First-principles data

Compound; Symmetry; Method; Result; lab value
elpasolite Cs2KScCl6; Fm-3m; r2SCAN+rVV10; "mass per unit volume 2.96 g/cm3; energy relative to the most stable decomposition products -5 meV/atom; cohesive energy of the solid 3.94 eV/atom"; -
monoclinic Pb2PdBr6; P21/c, monoclinic; r2SCAN+rVV10; "mass per unit volume 6.35 g/cm3; cohesive energy of the solid 3.01 eV/atom"; -
LaBi; Fm-3m; GGA-PBE; "mass per unit volume 7.82 g/cm3; energy relative to the most stable decomposition products -199 meV/atom; cohesive energy of the solid 4.45 eV/atom; Fermi-level density of states 0.13 per eV per atom"; -
Cs3BiF6; Fm-3m; r²SCAN; "mass per unit volume 4.66 g/cm3; energy relative to the most stable decomposition products 50 meV/atom; cohesive energy of the solid 3.75 eV/atom"; -
orthorhombic CsCdAuS2; Cmme, orthorhombic; r2SCAN+rVV10; "mass per unit volume 6.09 g/cm3; energy relative to the most stable decomposition products -28 meV/atom; cohesive energy of the solid 3.29 eV/atom"; -
pyrochlore-type PbTcO3; -; r²SCAN; "mass per unit volume 8.41 g/cm3; cohesive energy of the solid 5.00 eV/atom; Fermi-level density of states 0.20 per eV per atom"; -
orthorhombic AgHg2AsO4; Pbam, orthorhombic; r²SCAN; "mass per unit volume 8.09 g/cm3; energy relative to the most stable decomposition products -30 meV/atom; cohesive energy of the solid 3.08 eV/atom"; -
tetragonal Th2Pd; I4/mcm, tetragonal; rev-vdW-DF2; "mass per unit volume 12.04 g/cm3; energy relative to the most stable decomposition products -7 meV/atom; Fermi-level density of states 1.17 per eV per atom"; -
stannite Cu2HgGeS4; I-42m, tetragonal; r²SCAN; "mass per unit volume 5.49 g/cm3; energy relative to the most stable decomposition products -2 meV/atom"; density = 5.5339 g/cm³ (low-temperature tetragonal, calculated from X-ray cell)
cubic LiAuSn; F-43m, cubic; r²SCAN; "mass per unit volume 8.46 g/cm3; energy relative to the most stable decomposition products 13 meV/atom; cohesive energy of the solid 3.17 eV/atom; Fermi-level density of states 0.40 per eV per atom"; -
tetragonal Rb2LiMnCl6; I4/mmm, tetragonal; r2SCAN+U+rVV10; "mass per unit volume 3.06 g/cm3; energy relative to the most stable decomposition products 7 meV/atom"; -
ZnCrF8; R-3; r2SCAN+rVV10; "mass per unit volume 3.82 g/cm3; energy relative to the most stable decomposition products 167 meV/atom; cohesive energy of the solid 3.39 eV/atom"; -